First-principles data

r²SCAN gives HgZn3O4 in Pmn21 a magnetic moment per formula unit of 0.00 μB.
r²SCAN gives Hf2Ta3C4N in I4/mmm, tetragonal a magnetic moment per formula unit of 0.00 μB.
r2SCAN+rVV10 predicts that K3Au3As2 in R-3m, rhombohedral has a magnetic moment per formula unit of 0.00 μB.
r²SCAN gives Ta3Ni2Ga in C2/m, monoclinic (remark: the magnetic order is undecided) a magnetic moment per formula unit of 0.16 μB.
r2SCANh predicts that wolframite-type manganese molybdate has a magnetic moment per formula unit of 0.00 μB.
r2SCAN+rVV10 gives NaMo3Te3 in P6_3/m, hexagonal a magnetic moment per formula unit of 0.00 μB.
r²SCAN gives Sc7Fe6Ga in R-3, rhombohedral a magnetic moment per formula unit of 9.78 μB.
HSE06 predicts that wulfenite (lead(II) molybdate) in I4_1/a, tetragonal has a magnetic moment per formula unit of 0.00 μB.